At the r2SCAN meta-GGA level, CsLiZnS2 (I-4m2) shows a G of 22.6 GPa, a Young's modulus (Y) of 55.3 GPa, a Poisson ratio of 0.22, a density of 3.86 g cm⁻³, an incompressibility K of 33.1 GPa and an A_U of 0.27.
According to r²SCAN+rVV10, half-Heusler TiIrSb (F-43m) has a G of 72 GPa and a Young's modulus (Y) of 190 GPa.
According to r²SCAN+U, orthorhombic MnSn2TeO8 (#65) has a G of 87.0 GPa, a Young's modulus (Y) of 226 GPa, a Poisson ratio of 0.30, a density of 6.36 g cm⁻³, an incompressibility K of 184 GPa and an A_U of 1.4.
According to r2SCAN meta-GGA, monoclinic Ag2SiF8 (#12) has a G of 14.2 GPa, a Young's modulus (Y) of 39.0 GPa, a Poisson ratio of 0.37, a density of 4.70 g cm⁻³, an incompressibility K of 47.8 GPa and an A_U of 8.9.
According to r²SCAN+rVV10, rhombohedral GaZr4S8 (#166) has a G of 30.0 GPa, a Young's modulus (Y) of 64.9 GPa, a Poisson ratio of 0.08, a density of 3.85 g cm⁻³, an incompressibility K of 19.1 GPa and an A_U of 2.6.
According to r2SCAN meta-GGA, trigonal TaVC (#156) has a G of 126 GPa and a Young's modulus (Y) of 323 GPa.
According to r2SCAN meta-GGA, La4AgAu3 (Pmm2) has a G of 13.9 GPa, a Young's modulus (Y) of 38.9 GPa, a Poisson ratio of 0.40, a density of 9.31 g cm⁻³, an incompressibility K of 65.0 GPa and an A_U of 4.9.
According to r2SCAN meta-GGA, NbFePt4 (C2/m) has a G of 92.4 GPa, a Young's modulus (Y) of 246 GPa, a Poisson ratio of 0.33, a density of 17 g cm⁻³, an incompressibility K of 245 GPa and an A_U of 1.0.
At the r²SCAN+U level, Mn2ZrGe4O12 (P4/nbm) shows a G of 64.4 GPa, a Young's modulus (Y) of 168 GPa, a Poisson ratio of 0.30, a density of 4.97 g cm⁻³, an incompressibility K of 142 GPa and an A_U of 0.05.
At the r2SCAN meta-GGA level, rhombohedral YHf3Ru4 (#166) shows a G of 90.8 GPa, a Young's modulus (Y) of 234 GPa, a Poisson ratio of 0.29, a density of 12.2 g cm⁻³, an incompressibility K of 182 GPa and an A_U of 0.42.
At the r²SCAN+D4 level, rhombohedral CdGaBiSe (#160) shows a G of 20 GPa and a Young's modulus (Y) of 53 GPa.
According to r2SCAN meta-GGA, beta-USi2 has a G of 62.6 GPa, a Young's modulus (Y) of 156 GPa, a Poisson ratio of 0.25, a density of 8.77 g cm⁻³, an incompressibility K of 101 GPa and an A_U of 0.69. Experimentally, it has a density of 9.25 g/cm³ (β, hexagonal, theoretical density).
At the r2SCAN meta-GGA level, hexagonal Hf5Ge3B (#193) shows a G of 103 GPa and a Young's modulus (Y) of 250 GPa.
At the r2SCAN meta-GGA level, orthorhombic FeIr2 (#63) shows a G of 143 GPa, a Young's modulus (Y) of 366 GPa, a Poisson ratio of 0.28, a density of 17.9 g cm⁻³, an incompressibility K of 282 GPa and an A_U of 0.55.
According to r2SCAN meta-GGA, Ni15Al4As (P4/mmm) has a G of 101 GPa, a Young's modulus (Y) of 260 GPa, a Poisson ratio of 0.29, a density of 8.03 g cm⁻³, an incompressibility K of 203 GPa and an A_U of 0.79.
According to r2SCAN meta-GGA, orthorhombic Ca2Zn3Ge (#26) has a G of 38.4 GPa, a Young's modulus (Y) of 93.6 GPa, a Poisson ratio of 0.22, a density of 4.72 g cm⁻³, an incompressibility K of 55.2 GPa and an A_U of 0.35.
At the r²SCAN+U level, rhombohedral ZnNiAl4O8 (#160) shows a G of 82.3 GPa, a Young's modulus (Y) of 219 GPa, a Poisson ratio of 0.33, a density of 4.52 g cm⁻³, an incompressibility K of 212 GPa and an A_U of 1.8.
At the r2SCAN meta-GGA level, Bi3(TeO6)(BO3) (P63) shows a G of 37 GPa and a Young's modulus (Y) of 95 GPa.
At the r2SCAN meta-GGA level, LiPd3H4 (Pm-3m) shows a G of 47 GPa and a Young's modulus (Y) of 127 GPa.
At the r2SCAN meta-GGA level, tetragonal Ba9In4H (#87) shows a G of 8.6 GPa, a Young's modulus (Y) of 22.5 GPa, a Poisson ratio of 0.30, a density of 4.78 g cm⁻³, an incompressibility K of 19.0 GPa and an A_U of 0.42.
At the r²SCAN+U level, triclinic Ba4Co3NbO12 (#1) shows a G of 68.4 GPa, a Young's modulus (Y) of 175 GPa, a Poisson ratio of 0.28, a density of 6.51 g cm⁻³, an incompressibility K of 132 GPa and an A_U of 0.49.
According to r2SCAN meta-GGA, orthorhombic La4RhPt3 (#25) has a G of 21.6 GPa, a Young's modulus (Y) of 59.9 GPa, a Poisson ratio of 0.39, a density of 10.4 g cm⁻³, an incompressibility K of 87.2 GPa and an A_U of 0.99.
According to r2SCAN meta-GGA, orthorhombic VMo (#74) has a G of 79 GPa and a Young's modulus (Y) of 214 GPa.
According to r2SCAN meta-GGA, beta-ZnC2O4 has a G of 35.2 GPa, a Young's modulus (Y) of 87.0 GPa, a Poisson ratio of 0.24, a density of 3.50 g cm⁻³, an incompressibility K of 39.9 GPa and an A_U of 3.5.